Q: What does r2SCAN+rVV10 give for SrCaPtAl in R3m?
A: The DOS at EF is 0.72 per eV per atom.

Task: estimate the r²SCAN result for ThFe2Al10 in Cmcm.
Answer: DOS at EF 0.21 per eV per atom

Task: estimate the r²SCAN result for ZnGa2AlAs4 in I-42m.
Answer: DOS at EF 0.33 per eV per atom

Task: estimate the r²SCAN result for Zr6In5Al in Immm.
Answer: DOS at EF 0.56 per eV per atom

Task: estimate the r2SCAN+rVV10 result for Sr4ZnGa in P4/mmm.
Answer: DOS at EF 0.61 per eV per atom

Q: What does r2SCAN+U+rVV10 give for Ag3MnCl8 in C2/m?
A: The DOS at EF is 0.39 per eV per atom.

Q: What does r²SCAN give for La3MgCo8 in P3m1?
A: The DOS at EF is 0.64 per eV per atom.

Q: What does r2SCAN+U give for quadruple perovskite SmCu3Mn4O12 in Im-3?
A: The DOS at EF is 0.14 per eV per atom.

Q: What does r²SCAN give for Pd2Cu3Ag in P4/mmm?
A: The DOS at EF is 0.22 per eV per atom.

Q: What does r²SCAN give for Ca3Cu7Ge4 in Imm2?
A: The DOS at EF is 0.27 per eV per atom.

Q: What does r²SCAN give for Mg17CoAl11 in Cm?
A: The DOS at EF is 0.34 per eV per atom.

Task: estimate the r²SCAN result for Mg3Co2Si in Fd-3m.
Answer: DOS at EF 0.47 per eV per atom